Task: estimate the r2SCAN+rVV10 and r2SCAN result for Zn2Sn2SbP3 (C2).
Answer: orientationally averaged clamped-ion permittivity 12.33

Q: What does r²SCAN give for SrCa(SO4)2 (No. 164)?
A: The orientationally averaged clamped-ion permittivity is 2.40.

Q: What does r²SCAN give for Li2MgSi (No. 215)?
A: The orientationally averaged clamped-ion permittivity is 14.58.

Q: What does r²SCAN give for BaTi2O5 (No. 12)?
A: The orientationally averaged clamped-ion permittivity is 5.08.

Q: What does r²SCAN give for Ge2Ta2O7 (No. 36)?
A: The orientationally averaged clamped-ion permittivity is 5.30.